Task: estimate the rVV10+SOC result for VPtS₃Se (P3m1).
Answer: total magnetic moment per atom 0.17 μB per atom

Task: estimate the r2SCAN result for Ca2Th3Ge3C (P63/mcm).
Answer: total magnetic moment per atom 0.00 μB per atom

Task: estimate the r2SCAN result for GdS (Fm3̄m).
Answer: total magnetic moment per atom 0.00 μB per atom

Task: estimate the PBEsol result for AgTa₃O₈ (P1̄).
Answer: total magnetic moment per atom 0.00 μB per atom

Q: What does mBEEF give for TaNiCuAl (F-43m) (on the lattice of TaIrCuAl)?
A: The total magnetic moment per atom is 0.00 μB per atom.

Q: What does r2SCAN give for Y₆Au₂S (P2₁/c)?
A: The total magnetic moment per atom is 0.14 μB per atom.

Task: estimate the r2SCAN result for PtZn₄ (I4/m).
Answer: total magnetic moment per atom 0.00 μB per atom

Q: What does r2SCAN+rVV10 give for Mg₂Fe₂Se₅ (P2/c)?
A: The total magnetic moment per atom is 0.00 μB per atom.

Task: estimate the rev-vdW-DF2 result for NiTaF6 (C2/m) (on the lattice of PdTaF6).
Answer: total magnetic moment per atom 0.12 μB per atom

Q: What does PBEsol give for Mn₂AlB₂ MAB phase (+1% axial strain in the [100] direction)?
A: The total magnetic moment per atom is 0.14 μB per atom.

Q: What does r2SCANh give for Li2MnH4 (Cmmm)?
A: The total magnetic moment per atom is 0.00 μB per atom.

Task: estimate the r2SCAN result for LaCr3Sn (P21/m).
Answer: total magnetic moment per atom 0.01 μB per atom

Q: What does r2SCAN give for NiPt₅ (Cmmm)?
A: The total magnetic moment per atom is 0.36 μB per atom.

Task: estimate the BEEF-vdW result for a (10-10) film of CoNiGe (about 11 Å thick (on the ordered crystal's own axes), with Pt for the outermost Co).
Answer: total magnetic moment per atom 0.05 μB per atom

Task: estimate the r2SCAN+rVV10 result for Nb₄SiBi₂ (I4/mcm).
Answer: total magnetic moment per atom 0.00 μB per atom

Task: estimate the r2SCAN result for Zn₃Co₄N₅ (I4̄m2) (remark: the magnetic order is undecided).
Answer: total magnetic moment per atom 0.00 μB per atom

Task: estimate the r2SCAN+rVV10 result for yavapaiite-type BaHf(PO₄)₂.
Answer: total magnetic moment per atom 0.00 μB per atom

Q: What does r2SCAN+rVV10 give for C5H4MnN2O5 (P21)?
A: The total magnetic moment per atom is 0.00 μB per atom.

Q: What does r2SCAN+U+rVV10 give for RbPuTiBr₆ (Cc)?
A: The total magnetic moment per atom is 0.78 μB per atom.

Task: estimate the r2SCAN result for Ga₄Al₅ (R3̄m).
Answer: total magnetic moment per atom 0.00 μB per atom

Q: What does r2SCAN give for Co₅Ge₃ (Cmcm)?
A: The total magnetic moment per atom is 0.00 μB per atom.

Task: estimate the r2SCAN result for NbV2B6 (P6/mmm).
Answer: total magnetic moment per atom 0.00 μB per atom

Q: What does r2SCAN give for LiCeMg₂Ge₂ (P3̄m1)?
A: The total magnetic moment per atom is 0.00 μB per atom.

Task: estimate the r2SCAN+U result for Mg₃₀ZnCrO₃₂ (P4/mmm) (remark: the magnetic order is undecided).
Answer: total magnetic moment per atom 0.06 μB per atom